DFT results

La2Si3O9 (space group #176) by r2SCAN with the gap of HSE06, with independent particles → film k at 193 nm 0.03, Re(ñ) of the film at 193 nm 1.98
La3ScO (space group #221) by r2SCAN+rVV10, with independent particles → film k at 193 nm 1.20, Re(ñ) of the film at 193 nm 1.16
Ni2V2O7 (space group P21/c) by r2SCAN with the gap of HSE06, with independent particles → film k at 193 nm 1.23, Re(ñ) of the film at 193 nm 2.51
Sc3Rh4Hg (space group #166) by r2SCAN, with independent particles → film k at 193 nm 2.23, Re(ñ) of the film at 193 nm 1.04, layer thickness d (OD = 3, λ = 193 nm) 50 nm
V2Si2O7 (space group #2) by r2SCAN with the gap of HSE06, with independent particles → film k at 193 nm 0.22, Re(ñ) of the film at 193 nm 2.02
Ta7Rh6B8 (space group P6/m) by r2SCAN, with independent particles → film k at 193 nm 2.26, Re(ñ) of the film at 193 nm 1.82, layer thickness d (OD = 3, λ = 193 nm) 47 nm
beta-ZrNBr by r2SCAN with the gap of HSE06, with independent particles → film k at 193 nm 1.20, Re(ñ) of the film at 193 nm 2.79